First-principles data

PBEsol gives tetragonal Cs2K2Mg4Sb3As (I4mm, No. 107) a formation energy of -0.61 eV/atom.
r²SCAN predicts that monoclinic Sr2Pd6GaSi (C2/m, No. 12) has a formation energy of -0.68 eV/atom.
r2SCAN+rVV10 gives Ag5SbPON (P1) a formation energy of -0.36 eV/atom.
r2SCAN+rVV10 predicts that rhombohedral CsAgIn2Cl8 (R-3, No. 148) has a formation energy of -1.46 eV/atom.